DFT results

| formula | space group | system | theory | result |
|---|---|---|---|---|
| chalcopyrite zinc tin arsenide | - | 3d5/2 core orbital of tin | HSE06 | binding energy relative to the valence band maximum 482.80 eV |
| triclinic CuNbO3F | P-1, No. 2 | 1s core orbital of oxygen | HSE06 | binding energy relative to the valence band maximum 526.81 eV |
| monoclinic palladium(II) nitrate | P2_1/c, No. 14 | 1s core orbital of nitrogen, reference: TiN, in space group 225 | r2SCAN | binding energy relative to the valence band maximum 404.82 eV; initial-state core-level shift 5.76 eV |
| ZrTiO4 | P2/c | O 1s core level, reference: IrO2, in space group 136 | r2SCAN | binding energy relative to the valence band maximum 527.70 eV; ΔBE -2.30 eV; initial-state core-level shift -3.56 eV; screening contribution to ΔEB 1.26 eV |
| cubic LAO | - | 1s core orbital of oxygen | HSE06 | binding energy relative to the valence band maximum 526.72 eV |
| monoclinic Y2MoO6 | C2/c, No. 15 | 3d core orbital of yttrium, reference: yttrium, in space group 194 | r2SCAN | binding energy relative to the valence band maximum 155.37 eV; ΔBE -0.43 eV; initial-state core-level shift -2.78 eV; screening contribution to ΔEB 2.35 eV |
| chalcopyrite MgSiAs2 | I-42d | Mg 2p3/2 core level | HSE06 | binding energy relative to the valence band maximum 49.27 eV |
| cubic In7GaP8 | F-43m, No. 216 | 2p core orbital of phosphorus, reference: CoP, in space group 62 | r2SCAN | binding energy relative to the valence band maximum 127.67 eV; ΔBE -1.83 eV; initial-state core-level shift -2.16 eV; screening contribution to ΔEB 0.33 eV |
| chalcopyrite zinc silicon phosphide | I-42d, No. 122 | 2p3/2 core orbital of phosphorus | HSE06 | binding energy relative to the valence band maximum 128.05 eV |
| alpha-lead(II) oxide | P4/nmm, No. 129 | 4f7/2 core orbital of lead | HSE06 | binding energy relative to the valence band maximum 135.40 eV |
| tetragonal CuAl3P2Se2 | P-4m2, No. 115 | 2p3/2 core orbital of phosphorus | HSE06 | binding energy relative to the valence band maximum 128.12 eV |
| tetragonal AgHg2AlSe4 | I-42m, No. 121 | 2p3/2 core orbital of aluminum | HSE06 | binding energy relative to the valence band maximum 72.99 eV |